{"compound": "ordered CuAlTe1.5Se0.5", "space_group": "C2", "system": "selenium vacancy defect, under the most favorable growth conditions for the defect", "method": "r2SCAN+rVV10 with HSE06 band edges", "formation energy with Fermi level in mid gap [eV]": 2.38}
{"compound": "Na5P3O10·6H2O", "space_group": "P-1", "method": "r2SCAN+rVV10", "electron mass (at 23° from [101]) [m_e]": 0.53, "electron mass (at 12° from the normal to the ac plane) [m_e]": 0.54, "electron mass (at 13° from [10−1]) [m_e]": 0.56}
{"compound": "ordered K1.25Na0.75MoO4", "space_group": "P1", "system": "magnesium on the sodium site, Wyckoff site 1a, x = 0.7, y = 0.36, z = 0.08", "method": "r2SCAN with HSE06 band edges", "remark": "further charges may be stable", "zero phonon line (hole capture at charge 0) [eV]": 4.12, "relaxation energy (hole capture at charge 0) [eV]": 1.19, "mean phonon energy (hole capture at charge 0) [meV]": 76, "lower bound on the Huang Rhys factor (hole capture at charge 0)": 15.8, "classical barrier to nonradiative capture (hole capture at charge 0) [eV]": 1.80, "emission peak if radiative (hole capture at charge 0) [eV]": 2.93}
{"compound": "Fr2CrF5", "space_group": "P4/mmm", "method": "r2SCAN+SOC", "orbital moments (spins along c, Cr) [μB]": -0.024, "orbital moments (spins along a, Cr) [μB]": -0.028}
{"compound": "Ca2CoPt3Ge4", "space_group": "P-4m2", "method": "r2SCAN", "electrons per atom (filled shells, Co 3d)": 7.9, "band centre from the Fermi level (filled shells, Co 3d) [eV]": -1.94, "electrons per atom (filled shells, Pt 5d)": 9.0, "band centre from the Fermi level (filled shells, Pt 5d) [eV]": -4.06, "electrons per atom (filled shells, Ge 4s)": 1.5, "band centre from the Fermi level (filled shells, Ge 4s) [eV]": -9.17}
{"compound": "Hf3Zn3N", "space_group": "Fd-3m", "method": "r2SCAN", "shear modulus [GPa]": 94.8, "Young's modulus [GPa]": 235, "Poisson ratio": 0.24, "density [g/cm³]": 11.6, "hydrostatic bulk modulus [GPa]": 150, "universal anisotropy index": 0.00}
{"compound": "Mg2GeO4", "space_group": "Pnma", "system": "T/K = 300", "method": "r2SCAN", "lattice thermal conductivity (a) [W/(m K)]": 5.3, "lattice thermal conductivity (b) [W/(m K)]": 9.0, "lattice thermal conductivity (c) [W/(m K)]": 9.9}
{"compound": "CdP2", "space_group": "Pna21", "method": "r2SCAN", "highest polar longitudinal frequency [cm-1]": 465}
{"compound": "ZrGe2O6", "space_group": "C2/c", "method": "r2SCAN", "energy above hull [meV/atom]": 69, "cohesive energy [eV/atom]": 5.79, "density [g/cm³]": 4.32}
{"compound": "Ba8V7O22", "space_group": "C2/m", "method": "r2SCAN+U and PBEsol+U", "electronic permittivity": 6.60, "refractive index": 2.57, "birefringence": 0.739, "reflectance below the gap": 0.193, "electronic polarisability [Å³ per formula unit]": 86.1, "highest polar longitudinal frequency [cm-1]": 911}
{"compound": "Nd4Si2O7Se3", "space_group": "I41/amd", "system": "at 600 K", "method": "r2SCAN", "cubic forces at classical thermal displacements percent of harmonic": 20, "four phonon percent of heat carrying phonons scattering": 27, "tunnelling percent of conductivity": 55}
{"compound": "TiPt8", "space_group": "I4/mmm", "method": "PBEsol+SOC", "superconducting temperature at other mu star (0.10) [K]": 0.11, "superconducting temperature at other mu star (0.16) [K]": 0.00}